HfWTi$_2$O$_8$ (#115); TM (remark: doubtful: it includes the strain energy of another functional's geometry); E$_f$: -2.84 eV/atom
Zr$_6$CuSi$_2$ (#189); GGA-PBEsol; E$_f$: -0.53 eV/atom
MnNi7 (P4/mmm); r²SCAN; E$_f$: -0.09 eV/atom
CuFeSe2 (I-42d); r²SCAN; E$_f$: -0.36 eV/atom
ZrCo$_3$Si$_2$ (#191); r²SCAN; E$_f$: -0.58 eV/atom
Sr3Pd7Pt2 (R-3m); r²SCAN; E$_f$: -0.55 eV/atom
Fr$_2$PaCl$_6$ (#164); r²SCAN+rVV10; E$_f$: -2.41 eV/atom
Ge$_2$(BF$_4$)F$_3$ (#62); r²SCAN+rVV10; E$_f$: -2.57 eV/atom